DFT results

At the r2SCAN+U level, MgV4O9 [P4/n] (at 300 K) shows a lattice thermal conductivity (a) of 2.1 W/(m K), a lattice thermal conductivity (b) of 2.1 W/(m K) and a lattice thermal conductivity (c) of 1.3 W/(m K).
According to r2SCAN meta-GGA, Ba3Ca [P2/m] has a density of 3.18 g/cm³.
According to r2SCAN meta-GGA, the (111) surface of mawsonite (Cu6Fe2SnS8) (outermost layer Cu2FeSnS4, subsurface Cu4FeS4) has a work function of 5.49 eV.
According to r2SCAN meta-GGA, HfTi3Pd12 [P4/mmm] has a volume of 15.0 Å³/atom.